DFT results

Compound & Symmetry & Functional & Net magnetic moment [μB per formula unit] \\
\hline
PbF2 & P-62c & DFT-r2SCAN & 0.00 \\